Task: estimate the r²SCAN result for B11 AgZr.
Answer: magnetic moment 0.00 μB per formula unit

Task: estimate the PBEsol+SOC result for KGdS2 (space group R-3m) (remark: other calculations of this phase find no net moment).
Answer: magnetic moment 6.95 μB per formula unit

Task: estimate the PBEsol result for tetragonal Fe3CrZr4 (space group #123) (remark: another spin order may be lower).
Answer: magnetic moment 1.23 μB per formula unit

Q: What does HSE06 give for KTaSe3 (space group Cmc21)?
A: The magnetic moment is 0.00 μB per formula unit.

Task: estimate the r²SCAN result for Cs6PtGa4S10 (space group P-1).
Answer: magnetic moment 0.00 μB per formula unit

Q: What does r2SCAN+U give for tetragonal Cr2Ba2RbF11 (space group #139)?
A: The magnetic moment is 0.00 μB per formula unit.

Task: estimate the r²SCAN result for IrCo2Ni2 (space group P4/n) (remark: doubtful: two programs disagree under PBEsol; another spin order may be lower).
Answer: magnetic moment 6.09 μB per formula unit

Task: estimate the r2SCAN+rVV10 result for trigonal Bi2FeBa3O9 (space group #164) (remark: other calculations of this phase find no net moment).
Answer: magnetic moment 4.48 μB per formula unit

Q: What does HSE06 give for V3Mo3Ni2 (space group R32) (remark: another spin order may be lower)?
A: The magnetic moment is 3.00 μB per formula unit.

Q: What does LAK give for rhombohedral Al2TiYO6 (space group #146) (remark: another spin order may be lower)?
A: The magnetic moment is 1.0 μB per formula unit.

Task: estimate the r2SCAN+rVV10 result for monoclinic BeGeAsP (space group #9).
Answer: magnetic moment 0.00 μB per formula unit

Task: estimate the B3LYP result for Cu2Sb-type Mn2Sb.
Answer: magnetic moment 0.89 μB per formula unit

Task: estimate the r²SCAN result for rhombohedral SnSb2Te (space group #166).
Answer: magnetic moment 0.00 μB per formula unit

Q: What does r²SCAN give for monoclinic MgSrF4 (space group #15)?
A: The magnetic moment is 0.00 μB per formula unit.

Q: What does r²SCAN give for cubic TlY3N (space group #221)?
A: The magnetic moment is 0.00 μB per formula unit.

Q: What does r²SCAN give for monoclinic SnInPrSrO6 (space group #7) (remark: 4f moments left out)?
A: The magnetic moment is 0.00 μB per formula unit.